Simulation summary

Task: estimate the r²SCAN with HSE06 band edges result for Li incorporated on the Zn sublattice (Li_Zn) in Dy2ZnS4 (space group Pnma) (at the defect's most favorable μ limit) (remark: further charges may be stable).
Answer: formation energy at the VBM for charge state +1 1.40 eV, formation energy at the VBM for charge state 0 1.23 eV and formation energy at the VBM for charge state -1 1.63 eV

Task: estimate the r²SCAN with HSE06 band edges result for an O vacancy defect (v_O) in LiNbO3-type MgTiO3 (space group R3c) (at the defect's most favorable μ limit) (remark: further charges may be stable).
Answer: formation energy at the VBM for charge state +2 -5.45 eV, formation energy at the VBM for charge state +1 -1.81 eV and formation energy at the VBM for charge state 0 2.33 eV

Q: What does r²SCAN with HSE06 band edges give for Ta incorporated on the Ga sublattice (Ta_Ga) in beta-Ga2O3 (space group C2/m) (4i site at (0.34, 0, 0.19), under the growth conditions most favorable for the defect) (remark: further charges may be stable)?
A: The formation energy at the VBM for charge state +2 is -5.47 eV and the formation energy at the VBM for charge state +1 is -2.20 eV.

Task: estimate the r²SCAN+rVV10 with HSE06 band edges result for Sr incorporated on the Ag sublattice (Sr_Ag) in AgMgGaSe3 (space group Cm) (at the defect's most favorable μ limit).
Answer: formation energy at the VBM for charge state +1 0.99 eV, formation energy at the VBM for charge state 0 2.25 eV and formation energy at the VBM for charge state -1 4.07 eV

Q: What does r²SCAN with HSE06 band edges give for Mg vacancy in MgGeP2 (space group I-42d) (in the growth that favours it most)?
A: The formation energy at the VBM for charge state +4 is 1.70 eV, the formation energy at the VBM for charge state +3 is 1.71 eV, the formation energy at the VBM for charge state +2 is 1.77 eV, the formation energy at the VBM for charge state -1 is 3.53 eV and the formation energy at the VBM for charge state -2 is 4.50 eV.

Q: What does r²SCAN+rVV10 with HSE06 band edges give for a H interstitial (H_i) in ordered Mg0.5Cd0.5Te (space group Cm) (at the defect's most favorable μ limit)?
A: The formation energy at the VBM for charge state +1 is 0.95 eV and the formation energy at the VBM for charge state -1 is 3.30 eV.

Q: What does r²SCAN with HSE06 band edges give for As on Se's site in Hf2N2Se (space group P63/mmc) (in the growth that favours it most)?
A: The formation energy at the VBM for charge state +1 is 0.60 eV, the formation energy at the VBM for charge state 0 is 0.62 eV and the formation energy at the VBM for charge state -1 is 1.06 eV.

Task: estimate the r²SCAN with HSE06 band edges result for a Se vacancy defect (v_Se) in Bi2(SeO3)2(SeO4) (space group C2/c) (8f position, fractional coordinates 0.13, 0.43, 0.47, with the compound's decomposition products as reservoirs) (remark: further charges may be stable).
Answer: formation energy at the VBM for charge state +2 0.75 eV, formation energy at the VBM for charge state +1 1.14 eV, formation energy at the VBM for charge state -1 5.13 eV and formation energy at the VBM for charge state -2 7.04 eV

Q: What does r²SCAN with HSE06 band edges give for Y on the Bi site (Y_Bi) in Y3BiO7 (space group P-1) (1b position, fractional coordinates 0, 0, 0.5, equilibrated with the material's decomposition products) (remark: further charges may be stable)?
A: The formation energy at the VBM for charge state -1 is 3.33 eV and the formation energy at the VBM for charge state -2 is 4.41 eV.

Task: estimate the r²SCAN with HSE06 band edges result for Sb on Bi's site in Zr2Pt2GaBi (space group I-42d) (in the growth that favours it most).
Answer: formation energy at the VBM for charge state 0 -0.03 eV

Q: What does r²SCAN with HSE06 band edges give for an O self-interstitial (O_i) in Na2Te2O5 (space group C2/c) (at the defect's most favorable μ limit) (remark: further charges may be stable)?
A: The formation energy at the VBM for charge state 0 is 1.03 eV, the formation energy at the VBM for charge state -1 is 3.21 eV and the formation energy at the VBM for charge state -2 is 5.94 eV.

Task: estimate the r²SCAN with HSE06 band edges result for Be incorporated on the B sublattice (Be_B) in Cu2GaBS4 (space group I-4) (at the defect's most favorable μ limit).
Answer: formation energy at the VBM for charge state 0 1.01 eV and formation energy at the VBM for charge state -1 1.10 eV

Q: What does r²SCAN with HSE06 band edges give for Si on P's site in BaPt2P3 (space group P21/c) (site 4e at 0.28 0.62 0.58, in the growth that favours it most) (remark: further charges may be stable)?
A: The formation energy at the VBM for charge state +1 is 0.41 eV and the formation energy at the VBM for charge state -1 is 0.98 eV.

Task: estimate the r²SCAN+rVV10 with HSE06 band edges result for Zr incorporated on the Sc sublattice (Zr_Sc) in ScSbSe3 (space group P21/m) (at the defect's most favorable μ limit).
Answer: formation energy at the VBM for charge state +1 0.12 eV, formation energy at the VBM for charge state 0 0.94 eV, formation energy at the VBM for charge state -1 1.79 eV, formation energy at the VBM for charge state -2 2.67 eV and formation energy at the VBM for charge state -3 3.91 eV

Q: What does r²SCAN with HSE06 band edges give for O on N's site in Sr3Co(CN)3 (space group P63/m) (in the growth that favours it most)?
A: The formation energy at the VBM for charge state +1 is 1.61 eV and the formation energy at the VBM for charge state -1 is 3.84 eV.

Task: estimate the r²SCAN+rVV10 with HSE06 band edges result for Ge incorporated on the As sublattice (Ge_As) in LaAs2 (space group P21/c) (at (0.28, 0.62, 0.45), Wyckoff 4e, for the growth condition that minimizes the defect's E_f).
Answer: formation energy at the VBM for charge state +1 1.20 eV, formation energy at the VBM for charge state 0 0.97 eV and formation energy at the VBM for charge state -1 1.11 eV

Task: estimate the r²SCAN+rVV10 with HSE06 band edges result for S incorporated on the F sublattice (S_F) in AgC6F5 (space group Cmcm) (8g (0.24, 0.4, 0.25), in the defect's most favourable growth limit).
Answer: formation energy at the VBM for charge state +1 1.00 eV, formation energy at the VBM for charge state 0 1.08 eV and formation energy at the VBM for charge state -1 2.82 eV

Task: estimate the r²SCAN with HSE06 band edges result for an O self-interstitial (O_i) in Ba2GeO4 (space group P21/c) (at the defect's most favorable μ limit).
Answer: formation energy at the VBM for charge state +2 0.49 eV, formation energy at the VBM for charge state +1 1.11 eV, formation energy at the VBM for charge state 0 2.21 eV, formation energy at the VBM for charge state -1 4.70 eV and formation energy at the VBM for charge state -2 7.38 eV

Task: estimate the r²SCAN+rVV10 with HSE06 band edges result for a N vacancy defect (v_N) in C18H15CrNO3 (space group P-1) (chemical potentials set by the host's decomposition products).
Answer: formation energy at the VBM for charge state 0 1.46 eV and formation energy at the VBM for charge state -1 3.82 eV

Task: estimate the r²SCAN+rVV10 with HSE06 band edges result for Fe incorporated on the Y sublattice (Fe_Y) in YAgTe2 (space group P-421m) (at the defect's most favorable μ limit) (remark: further charges may be stable).
Answer: formation energy at the VBM for charge state +1 1.89 eV, formation energy at the VBM for charge state 0 1.19 eV, formation energy at the VBM for charge state -1 1.45 eV and formation energy at the VBM for charge state -2 2.75 eV

Task: estimate the r²SCAN with HSE06 band edges result for S vacancy in Cu6Hg3As4S12 (space group R3) (site 9b at 0.11 0.34 0.72, in the growth that favours it most).
Answer: formation energy at the VBM for charge state -2 1.97 eV, formation energy at the VBM for charge state -3 3.67 eV and formation energy at the VBM for charge state -4 5.21 eV

Task: estimate the r²SCAN with HSE06 band edges result for F on the O site (F_O) in BaGeOF4 (space group Pbcm) (at the defect's most favorable μ limit).
Answer: formation energy at the VBM for charge state +1 -2.72 eV, formation energy at the VBM for charge state 0 1.99 eV and formation energy at the VBM for charge state -1 6.11 eV

Q: What does r²SCAN with HSE06 band edges give for F on O's site in La2AgP2O (space group C2/m) (in the growth that favours it most) (remark: further charges may be stable)?
A: The formation energy at the VBM for charge state 0 is 0.87 eV.

Q: What does r²SCAN+rVV10 with HSE06 band edges give for Sn incorporated on the In sublattice (Sn_In) in InAl2As3 (space group Cc) (at the defect's most favorable μ limit)?
A: The formation energy at the VBM for charge state +1 is -0.74 eV, the formation energy at the VBM for charge state 0 is 0.98 eV and the formation energy at the VBM for charge state -1 is 2.92 eV.

Task: estimate the r²SCAN+rVV10 with HSE06 band edges result for In on Cd's site in Cd5TeS4 (space group I-4m2) (site 4e at 0 0 0.19, in the growth that favours it most).
Answer: formation energy at the VBM for charge state +1 -0.95 eV and formation energy at the VBM for charge state 0 0.41 eV

Q: What does r²SCAN with HSE06 band edges give for Zr on In's site in bixbyite In2O3 (space group Ia-3) (site 24d at 0.28 0 0.25, in the growth that favours it most) (remark: further charges may be stable; Its formation energy is below zero at every Fermi level, so either the crystal takes up this defect in bulk, or a competing phase that would limit it isn't listed)?
A: The formation energy at the VBM for charge state +1 is -2.82 eV and the formation energy at the VBM for charge state 0 is -0.25 eV.

Q: What does r²SCAN with HSE06 band edges give for Dy incorporated on the Ba sublattice (Dy_Ba) in CsBa2Ta3O10 (space group P4/mmm) (at the defect's most favorable μ limit)?
A: The formation energy at the VBM for charge state +1 is -3.10 eV and the formation energy at the VBM for charge state 0 is 0.27 eV.

Task: estimate the r²SCAN with HSE06 band edges result for interstitial H in BaZn(BO3)F (space group P-6) (in the growth that favours it most).
Answer: formation energy at the VBM for charge state +1 -1.55 eV and formation energy at the VBM for charge state -1 4.93 eV

Q: What does r²SCAN+rVV10 with HSE06 band edges give for B incorporated on the S sublattice (B_S) in 2H-WS2 (space group P63/mmc) (at the defect's most favorable μ limit)?
A: The formation energy at the VBM for charge state 0 is 3.44 eV and the formation energy at the VBM for charge state -1 is 3.54 eV.

Task: estimate the r²SCAN+rVV10 with HSE06 band edges result for Mn incorporated on the Mg sublattice (Mn_Mg) in Mg3Te2Se (space group Cc) (Wyckoff site 4a, (x, y, z) = (0.03, 0.42, 0.02), atomic chemical potentials minimizing the defect formation energy) (remark: further charges may be stable).
Answer: formation energy at the VBM for charge state -1 3.69 eV

Task: estimate the r²SCAN with HSE06 band edges result for F incorporated on the O sublattice (F_O) in Sn2O(SO4) (space group P-421c) (at (0.15, 0.32, 0.44), Wyckoff 8e, for the growth condition that minimizes the defect's E_f).
Answer: formation energy at the VBM for charge state +1 -0.53 eV and formation energy at the VBM for charge state -1 2.83 eV

Task: estimate the r²SCAN with HSE06 band edges result for a Zr self-interstitial (Zr_i) in scheelite-type ZrGeO4 (at the defect's most favorable μ limit) (remark: further charges may be stable).
Answer: formation energy at the VBM for charge state +4 -6.99 eV